Task: estimate the r2SCAN meta-GGA result for CaInGa3 (Pmn21).
Answer: ε_2^inter(0.5 eV) 39, ε_2^inter(0.75 eV) 49, ε_2^inter(1 eV) 42, ε_2^inter(1.25 eV) 48, ε_2^inter(1.5 eV) 46 and ε_2^inter(2 eV) 37

Q: What does r2SCAN meta-GGA give for Sc2VGaC (P4/mmm)?
A: The ε_2^inter(3 eV) is 16 and the ε_2^inter(5 eV) is 8.6.

Task: estimate the r2SCAN meta-GGA result for Sr2LaZn6 (P6/mmm).
Answer: ε_2^inter(0.5 eV) 69, ε_2^inter(0.75 eV) 43, ε_2^inter(1 eV) 33, ε_2^inter(1.25 eV) 24, ε_2^inter(1.5 eV) 14 and ε_2^inter(2 eV) 7.6

Q: What does r2SCAN meta-GGA give for YZr2Zn (P4mm)?
A: The ε_2^inter(3 eV) is 14 and the ε_2^inter(5 eV) is 6.6.

Task: estimate the r2SCAN+rVV10 result for ZrTeS (P3m1).
Answer: ε_2^inter(0.5 eV) 1.7, ε_2^inter(0.75 eV) 9.3, ε_2^inter(1 eV) 8.3, ε_2^inter(1.25 eV) 9.3, ε_2^inter(1.5 eV) 22 and ε_2^inter(2 eV) 11

Task: estimate the r2SCAN meta-GGA result for LaWN3 (Amm2).
Answer: ε_2^inter(3 eV) 6.7 and ε_2^inter(5 eV) 8.4

Q: What does r2SCAN meta-GGA give for SrLa3Ni8 (R3m)?
A: The ε_2^inter(0.5 eV) is 38, the ε_2^inter(0.75 eV) is 49, the ε_2^inter(1 eV) is 61, the ε_2^inter(1.25 eV) is 46, the ε_2^inter(1.5 eV) is 31 and the ε_2^inter(2 eV) is 20.

Q: What does r2SCAN meta-GGA give for Ti2NbPd (P4/mmm)?
A: The ε_2^inter(3 eV) is 15 and the ε_2^inter(5 eV) is 9.0.

Q: What does r2SCAN meta-GGA give for HoRh3C (Pm-3m)?
A: The ε_2^inter(0.5 eV) is 19, the ε_2^inter(0.75 eV) is 22, the ε_2^inter(1 eV) is 24, the ε_2^inter(1.25 eV) is 29, the ε_2^inter(1.5 eV) is 24 and the ε_2^inter(2 eV) is 21.

Task: estimate the r2SCAN+rVV10 result for Eu4Sb2O (I4/mmm).
Answer: ε_2^inter(0.5 eV) 17, ε_2^inter(0.75 eV) 17, ε_2^inter(1 eV) 10, ε_2^inter(1.25 eV) 6.0, ε_2^inter(1.5 eV) 5.3 and ε_2^inter(2 eV) 4.8

Q: What does r2SCAN meta-GGA give for Hf3NiAl3Si2 (P-62m)?
A: The ε_2^inter(3 eV) is 17 and the ε_2^inter(5 eV) is 12.

Q: What does r2SCAN meta-GGA give for Zr6CON (P42nm)?
A: The ε_2^inter(3 eV) is 14 and the ε_2^inter(5 eV) is 8.1.

Q: What does r2SCAN meta-GGA give for MgTi3Pd12 (P4/mmm)?
A: The ε_2^inter(3 eV) is 26 and the ε_2^inter(5 eV) is 6.1.

Task: estimate the r2SCAN meta-GGA result for Sc4Ir3Pd (P4/mmm).
Answer: ε_2^inter(3 eV) 8.0 and ε_2^inter(5 eV) 17

Q: What does r2SCAN meta-GGA give for BaRhCu2 (R3m)?
A: The ε_2^inter(0.5 eV) is 20, the ε_2^inter(0.75 eV) is 19, the ε_2^inter(1 eV) is 18, the ε_2^inter(1.25 eV) is 15, the ε_2^inter(1.5 eV) is 13 and the ε_2^inter(2 eV) is 17.

Q: What does r2SCAN meta-GGA give for Sc4RhAg3 (P4/mmm)?
A: The ε_2^inter(0.5 eV) is 35, the ε_2^inter(0.75 eV) is 19, the ε_2^inter(1 eV) is 11, the ε_2^inter(1.25 eV) is 6.9, the ε_2^inter(1.5 eV) is 6.8 and the ε_2^inter(2 eV) is 6.3.

Q: What does r2SCAN meta-GGA give for Sc5Mg2Pt2In (P4/mbm)?
A: The ε_2^inter(0.5 eV) is 84, the ε_2^inter(0.75 eV) is 37, the ε_2^inter(1 eV) is 31, the ε_2^inter(1.25 eV) is 21, the ε_2^inter(1.5 eV) is 15 and the ε_2^inter(2 eV) is 15.

Task: estimate the r2SCAN meta-GGA result for BaSrCuGe3 (Fmmm).
Answer: ε_2^inter(0.5 eV) 18, ε_2^inter(0.75 eV) 19, ε_2^inter(1 eV) 13, ε_2^inter(1.25 eV) 14, ε_2^inter(1.5 eV) 14 and ε_2^inter(2 eV) 15

Q: What does r2SCAN meta-GGA give for Co2MoGa (P4/mmm)?
A: The ε_2^inter(0.5 eV) is 37, the ε_2^inter(0.75 eV) is 45, the ε_2^inter(1 eV) is 42, the ε_2^inter(1.25 eV) is 39, the ε_2^inter(1.5 eV) is 28 and the ε_2^inter(2 eV) is 21.